crystal; symmetry; system; method; remark; result
In2AsP; P-4m2; In vacancy, in the growth that favours it most; r2SCAN+rVV10 with HSE06 band edges; further charges may be stable; "defect formation energy of the +1 charge state for E_F at the valence band edge 1.94 eV; defect formation energy of the -1 charge state for E_F at the valence band edge 4.00 eV; defect formation energy of the -2 charge state for E_F at the valence band edge 4.41 eV; defect formation energy of the -3 charge state for E_F at the valence band edge 5.12 eV"
BaAgTeF; P4/nmm; Dy on Ag's site, in the growth that favours it most; r2SCAN+rVV10 with HSE06 band edges; -; defect formation energy of the -4 charge state for E_F at the valence band edge 14.97 eV
cubic BAs; F-43m; Cu_i center, in the growth limit that most favours this defect; r2SCAN with HSE06 band edges; -; "defect formation energy of the +1 charge state for E_F at the valence band edge 2.87 eV; defect formation energy of the 0 charge state for E_F at the valence band edge 4.65 eV"
Cd3ZnTe4; P-43m; interstitial H, in the growth that favours it most; r2SCAN+rVV10 with HSE06 band edges; -; "defect formation energy of the +1 charge state for E_F at the valence band edge 1.10 eV; defect formation energy of the -1 charge state for E_F at the valence band edge 3.14 eV"